Calculated properties

At the r2SCAN+rVV10 level, C14H16N2NiO6 (space group P2_1/c) shows an occupation n_2p per C atom of 2.7, a normalized first moment of the occupied C 2p projected density of states about the VBM of -5.78 eV, an occupation n_2p per O atom of 4.8 and a normalized first moment of the occupied O 2p projected density of states about the VBM of -4.37 eV.